When ilmenite ZnSnO3 is calculated with DFT-r2SCAN, the lowest optical phonon at the zone centre (negative if imaginary) is 118.4 cm⁻¹, the mean electronic relative permittivity is 4.254, the long-wavelength refractive index (mean over directions) is 2.062 and the birefringence (extraordinary less ordinary index) is -0.071.

When yttrium gold silicide (Y2Au3Si) in Pmm2, No. 25 is calculated with MACE-MPA-0 (machine-learned potential), the lowest optical phonon at the zone centre (negative if imaginary) is 52.07 cm⁻¹.

When NiAs-type ScTe (-1% biaxial strain in the (11-20) plane) is calculated with DFT-HSE06, the lowest optical phonon at the zone centre (negative if imaginary) is 123.8 cm⁻¹.

When thallium palladium oxide (Tl2PdO2) in Cmc2_1, No. 36 is calculated with DFT-PBEsol, the lowest optical phonon at the zone centre (negative if imaginary) is 13.54 cm⁻¹.

We ran PET-OMat-S (machine-learned potential) on Al4N3P in Cm, No. 8 and found that its lowest optical phonon at the zone centre (negative if imaginary) is 149.8 cm⁻¹.

When rhombohedral ZnIn2S4 (+1% biaxial strain in the (0001) plane) is calculated with r²SCAN+D3(BJ), the lowest optical phonon at the zone centre (negative if imaginary) is 34.73 cm⁻¹.

We ran DFT-r2SCAN on alpha′-Ag3In (+3.6% shear strain between [110] and [001]) and found that its lowest optical phonon at the zone centre (negative if imaginary) is 87.29 cm⁻¹.

When CaCo2P2 in I4/mmm is calculated with BEEF-vdW, the lowest optical phonon at the zone centre (negative if imaginary) is 190.2 cm⁻¹.

We ran PET-OMAD-S (machine-learned potential) on Sr3AsCl3 in Pm-3m, No. 221 and found that its lowest optical phonon at the zone centre (negative if imaginary) is 55.32 cm⁻¹, its mean lattice thermal conductivity at 300 K is 3.270 W/(m K) and its mean lattice thermal conductivity at 300 K with a single isotope of each element is 3.281 W/(m K).

We ran SevenNet-0 (machine-learned potential) on manganese zinc germanide (MnZnGe) in P4/nmm, No. 129 (remark: not the ground state) and found that its lowest optical phonon at the zone centre (negative if imaginary) is 72.18 cm⁻¹.

We ran DFT-PBEsol on ordered Ga0.2Al0.8N in I-4, No. 82 and found that its lowest optical phonon at the zone centre (negative if imaginary) is 245.7 cm⁻¹, its mean electronic relative permittivity is 4.861, its mean lattice thermal conductivity at 300 K is 94.67 W/(m K), its lattice thermal conductivity across the c axis at 300 K is 97.93 W/(m K), its mean lattice thermal conductivity at 300 K with a single isotope of each element is 97.75 W/(m K) and its long-wavelength refractive index (mean over directions) is 2.205.

We ran DFT-PBEsol on MnNiTe2O8 in P-3m1 and found that its lowest optical phonon at the zone centre (negative if imaginary) is 83.66 cm⁻¹.